Computed values

At the PET-OMat-S (machine-learned potential) level, Zn<sub>2</sub>PtSc<sub>3</sub> (No. 164) shows a cell volume of 110.5 Å³, a number of atoms in the cell of 6 and a volume per atom of 18.42 Å³.
According to optB86b-vdW, In<sub>4</sub>P<sub>6</sub>S<sub>18</sub> (No. 14) has a cell volume (56 atoms) of 1258 Å³.
At the PET-OMat-S (machine-learned potential) level, Cd2PbSiP4 (I-42m) shows a cell volume of 394.9 Å³ and a number of formula units Z of 2.
According to r²SCAN+rVV10, Nd<sub>2</sub>B<sub>2</sub>C<sub>2</sub>TeSe (No. 41) has a cell volume of 548.5 Å³ and a number of formula units Z of 4.
At the r2SCAN level, Mn<sub>2</sub>B (No. 140) shows a cell volume of 102.6 Å³ and a number of atoms in the cell of 12.
According to LDA, AgCs<sub>3</sub>O (No. 194) has a cell volume (10 atoms) of 352.6 Å³ and a volume per atom of 35.26 Å³.
According to MACE-MPA-0 (machine-learned potential), TaLaTe<sub>4</sub> (No. 36) has a cell volume (Z = 4) of 776.1 Å³.
At the r2SCAN level, skutterudite IrSb<sub>3</sub> shows a cell volume of 811.2 Å³ and a number of formula units Z of 8.
According to PBEsol, fluorite-type Ga<sub>2</sub>Au has a cell volume of 224.9 Å³ and a number of formula units Z of 4.
At the r2SCAN level, Ag<sub>2</sub>RaGeS<sub>4</sub> (No. 23) shows a cell volume of 398.9 Å³ and a number of formula units Z of 2.
At the rVV10 level, C<sub>4</sub>H<sub>8</sub>N<sub>2</sub>S<sub>2</sub> (No. 15) shows a cell volume of 598.8 Å³ and a number of atoms in the cell of 64.
At the HSE06 level, ordered Sn<sub>0.5</sub>Ge<sub>0.5</sub> (No. 24) shows a cell volume of 459.6 Å³ and a number of atoms in the cell of 16.
According to r2SCAN, Cu<sub>11</sub>Rh (No. 12) has a cell volume of 280.3 Å³ and a number of atoms in the cell of 24.
At the r2SCAN level, TaN (No. 186) shows a cell volume of 51.79 Å³, a number of formula units Z of 2 and a volume per atom of 12.95 Å³.
At the r2SCAN level, MgCd2Te3 (C2) shows a cell volume of 372.0 Å³, a number of formula units Z of 2 and a volume per atom of 31.00 Å³.
According to PET-OMAD-S (machine-learned potential), CuRhYSi<sub>2</sub> (No. 119) has a cell volume of 157.0 Å³ and a number of formula units Z of 2.